Computed values

formula; space group; observed; theory; result
Hf4NbRu5; P4/mmm, #123; -; r2SCAN; "energy above the convex hull 21 meV atom⁻¹; cohesive energy (E_coh) 7.07 eV/atom; DOS(EF) 0.40 per eV per atom; band value of the electronic specific heat coefficient 9.5 mJ/(mol K²); theoretical density 13.12 g/cm^3; formation energy with SOC -0.741 eV/atom"
BaMn3(BO3)4; R32, #155; -; r²SCAN+U; "energy above the convex hull 94 meV atom⁻¹; DOS(EF) 0.14 per eV per atom; band value of the electronic specific heat coefficient 6.4 mJ/(mol K²); theoretical density 4.27 g/cm^3"
HfZrNiAs; P21/m, #11; -; r2SCAN; "energy above the convex hull 3 meV atom⁻¹; cohesive energy (E_coh) 5.81 eV/atom; DOS(EF) 0.48 per eV per atom; band value of the electronic specific heat coefficient 4.48 mJ/(mol K²); theoretical density 9.65 g/cm^3; formation energy with SOC -0.915 eV/atom"
Cu6Zn2Al; C2/m; -; r2SCAN; "energy above the convex hull 38 meV atom⁻¹; cohesive energy (E_coh) 3.43 eV/atom; DOS(EF) 0.26 per eV per atom; band value of the electronic specific heat coefficient 5.58 mJ/(mol K²); theoretical density 8.15 g/cm^3"
Y8NiPd2; C2/m; -; r2SCAN; "energy above the convex hull 68 meV atom⁻¹; cohesive energy (E_coh) 4.52 eV/atom; DOS(EF) 0.89 per eV per atom; band value of the electronic specific heat coefficient 23.1 mJ/(mol K²); theoretical density 5.68 g/cm^3"
TiIr2; C2/m; -; r2SCAN; "energy above the convex hull 42 meV atom⁻¹; cohesive energy (E_coh) 7.12 eV/atom; DOS(EF) 0.46 per eV per atom; band value of the electronic specific heat coefficient 3.21 mJ/(mol K²); theoretical density 16.46 g/cm^3; formation energy with SOC -0.808 eV/atom"
HfAgB; P-3m1, #164; -; r2SCAN; "energy above the convex hull 85 meV atom⁻¹; cohesive energy (E_coh) 5.63 eV/atom; DOS(EF) 0.35 per eV per atom; band value of the electronic specific heat coefficient 2.49 mJ/(mol K²); theoretical density 11.18 g/cm^3; formation energy with SOC -0.487 eV/atom"
LaNi4ZnGa2; R-3m, #166; -; r2SCAN; "energy above the convex hull 59 meV atom⁻¹; cohesive energy (E_coh) 4.10 eV/atom; DOS(EF) 0.52 per eV per atom; band value of the electronic specific heat coefficient 9.76 mJ/(mol K²); theoretical density 8.05 g/cm^3"
Pd14CuIn; Amm2, #38; -; r2SCAN; "energy above the convex hull 31 meV atom⁻¹; cohesive energy (E_coh) 4.10 eV/atom; DOS(EF) 1.08 per eV per atom; band value of the electronic specific heat coefficient 40.8 mJ/(mol K²); theoretical density 11.52 g/cm^3"
CoAl6Ge2; P-62m, #189; -; r2SCAN; "energy above the convex hull 65 meV atom⁻¹; cohesive energy (E_coh) 3.89 eV/atom; DOS(EF) 0.17 per eV per atom; band value of the electronic specific heat coefficient 3.60 mJ/(mol K²); theoretical density 4.29 g/cm^3"
Zr3GeN2; P63/mmc; -; r2SCAN; "energy above the convex hull 102 meV atom⁻¹; cohesive energy (E_coh) 6.58 eV/atom; DOS(EF) 0.30 per eV per atom; band value of the electronic specific heat coefficient 4.32 mJ/(mol K²); theoretical density 7.14 g/cm^3"
Li2BaAl2Ge2; R-3m, #166; -; r2SCAN; "energy above the convex hull 0.0 meV atom⁻¹; cohesive energy (E_coh) 3.36 eV/atom; DOS(EF) 0.14 per eV per atom; band value of the electronic specific heat coefficient 2.24 mJ/(mol K²); theoretical density 4.00 g/cm^3"
Pu5Ir3; I4/mcm, #140; density = 16.64 g/cm³ (W5Si3 type, approximately stoichiometric); r2SCAN; "energy above the convex hull 0.0 meV atom⁻¹; cohesive energy (E_coh) 5.34 eV/atom; DOS(EF) 1.40 per eV per atom; band value of the electronic specific heat coefficient 26.48 mJ/(mol K²); theoretical density 16.64 g/cm^3; formation energy with SOC -0.660 eV/atom"
MgCrB4; Immm, #71; -; r2SCAN; "energy above the convex hull 29 meV atom⁻¹; cohesive energy (E_coh) 5.25 eV/atom; DOS(EF) 0.15 per eV per atom; band value of the electronic specific heat coefficient 2.16 mJ/(mol K²); theoretical density 3.89 g/cm^3"
SrCoRuP2; I-4m2, #119; -; r2SCAN; "energy above the convex hull 12 meV atom⁻¹; cohesive energy (E_coh) 4.85 eV/atom; DOS(EF) 0.33 per eV per atom; band value of the electronic specific heat coefficient 3.95 mJ/(mol K²); theoretical density 5.88 g/cm^3"
Y4PdIn3; P4/mmm, #123; -; r2SCAN; "energy above the convex hull 51 meV atom⁻¹; cohesive energy (E_coh) 4.16 eV/atom; DOS(EF) 0.50 per eV per atom; band value of the electronic specific heat coefficient 9.44 mJ/(mol K²); theoretical density 6.63 g/cm^3"